crystal, space group, case, method, static frequency of the lowest optical mode at Γ at 300 K by SCPH in a learned potential [cm⁻¹]
Zn2SiO4, R-3, temperature: 300, "PET-OMAD, anharmonic (SCPH), static frequency at 300 K, on a structure that the potential relaxed and DFT didn't", 69